Simulation summary

According to DFT (r2SCAN), Ce2MnN3 in Immm has an energy above the convex hull of 0.0 meV per atom, a cohesion energy of 5.74 eV/atom, an electronic density of states at the Fermi level N(E_F) of 0.70 per eV per atom, an unrenormalized Sommerfeld coefficient γ_0 of 9.84 mJ/(mol K²) and a density ρ of 7.60 g/cm3.